* Ga2NP [P3m1]: PBE volume of the unit cell (Z = 2) 128.8 Å³, volume per atom 16.09 Å³
* Ca2MgSi2O7 [P-421m]: rVV10 unit-cell volume (Z = 2) 311.5 Å³
* Al1 In1 P1 Sb1 [Pmm2]: PBE unit-cell volume 113.3 Å³, number of atoms in the cell 4
* Ag4 In4 Sn1 Te16 Zn7 [I4̄]: HSE06 unit cell volume 2079 Å³, number of formula units Z 2
* Cu3Au-type Ag₃Au: PET-OMAD-S (machine-learned potential) conventional cell volume (Z = 1) 66.59 Å³
* In4 Lu1 Sc3 [I4/mmm]: PBEsol cell volume V 354.6 Å³, number of formula units Z 2, volume per atom 22.16 Å³
* Au1 Li2 [Pnma]: MS-PBEl unit cell volume 181.3 Å³, number of formula units Z 4, volume per atom 15.11 Å³
* Ag2 Cu1 In1 [P4/mmm]: r²SCAN unit cell volume (4 atoms) 67.65 Å³, volume per atom 16.91 Å³
* Co5 P3 Sr1 [Cmcm]: r²SCAN cell volume V 470.9 Å³, number of formula units Z 4, volume per atom 13.08 Å³
* Al1 Co1 Cu1 Ti1 [F4̄3m]: HSE06 volume of the unit cell 202.8 Å³, number of atoms in the cell 16
* B6 Mg1 [Pm3̄m]: r²SCAN cell volume 68.81 Å³, number of atoms in the cell 7
* Al1 Ge1 Ta4 [I422]: PET-OMAD-S (machine-learned potential) cell volume V (12 atoms) 199.2 Å³, volume per atom 16.60 Å³